Simulation summary

Calculations on rhombohedral Li2AgFeF6 (space group No. 146) with r2SCANh yield a cell volume (hexagonal axes) of 341.7 Å³ and a number of atoms in the cell of 30.
With r2SCAN, we obtain for Na2TlGdCl6 (space group R-3) a conventional cell volume (hexagonal axes, Z = 3) of 912.0 Å³ and a volume per atom of 30.40 Å³.
Calculations on ScAlO3 perovskite with r2SCAN yield a unit-cell volume (Z = 4) of 185.6 Å³.
With vdW-DF3-opt2, we obtain for AuBr3 (space group R-3m) a conventional cell volume (hexagonal axes, Z = 3) of 357.5 Å³.
Calculations on tetragonal K2SnI6 (space group No. 128) with PET-OMat-S (machine-learned potential) yield a unit cell volume of 800.7 Å³ and a number of formula units Z of 2.
With rev-vdW-DF2, we obtain for V2Zr2S5Se3 (space group Pm) a volume of the unit cell of 247.5 Å³, a number of atoms in the cell of 12 and a volume per atom of 20.62 Å³.
With r2SCAN, we obtain for rhombohedral Al6Se3S2 (space group No. 166) a cell volume V (hexagonal axes, Z = 3) of 716.8 Å³ and a volume per atom of 21.72 Å³.
Calculations on orthorhombic Cs2CrCl4 (space group No. 64) with PBE yield a unit cell volume of 935.2 Å³, a number of formula units Z of 4 and a volume per atom of 33.40 Å³.